Task: estimate the DFT-r2SCAN result for Y6RhIn2 (space group P-62m).
Answer: average Y Bader charge 1.27 e, average Rh Bader charge -3.12 e and average In Bader charge -2.25 e

Q: What does DFT-r2SCAN give for GaRh₂LaGe (space group #107)?
A: The average La Bader charge is 1.60 e, the average Rh Bader charge is -0.74 e, the average Ga Bader charge is 0.07 e and the average Ge Bader charge is -0.20 e.